r2SCAN predicts that Ga5AlN6 [Cmmm, #65] (biaxially strained by +2% in the (001) plane) has a maximum first-shell bond length around aluminum of 2.136 angstrom and an ε⊥ (normal to the (001) plane) of -1.820 %.

r2SCAN+U gives BaFeH2P3O11 [P1, #1] a formation energy from the elements of -2.37 eV per atom.

r2SCAN gives LaPd2Au [Pmma] a La 5d projected DOS at the Fermi level (states/eV per La atom) of 0.38, a La 4f projected DOS at the Fermi level (states/eV per La atom) of 0.046, a Pd 4d projected DOS at the Fermi level (states/eV per Pd atom) of 0.098 and an Au 5d projected DOS at the Fermi level (states/eV per Au atom) of 0.037.

r2SCAN predicts that HfRu2Zn [P4/mmm, #123] has a volume-normalized absorption cross section of a small nanosphere in water (400–700 nm) of 12 μm²/μm³ and a volume-normalized absorption cross section of a small nanosphere in water (700–1350 nm) of 7.8 μm²/μm³.